Simulation summary

## orthorhombic NbNI (Pmmn)
r2SCAN+rVV10 results
mass density: 5.88 g/cm^3
energy relative to the most stable decomposition products: 60 meV/atom
E_coh: 5.29 eV per atom
N(EF): 0.26 per eV per atom

## MoPd4Pt4 (I4/mmm)
isotropic Eliashberg theory in PBEsol results
superconducting transition temperature from isotropic Eliashberg theory: 0.0 K

## AgCuAl2 (P2/m)
GGA-PBE results
average volume per atom: 15.4 Å³/atom

## monoclinic PCl4 (Cm)
r2SCAN+D4 results
mass density: 2.06 g/cm^3
energy relative to the most stable decomposition products: 68 meV/atom